Simulation summary

Calculations on Sr3YIr8 (P-4m2) with r2SCAN yield a magnetic moment of 0.00 μB per formula unit.

With r²SCAN+rVV10, we obtain for Ca2Tl8N (P-3m1) a magnetic moment of 0.00 μB per formula unit.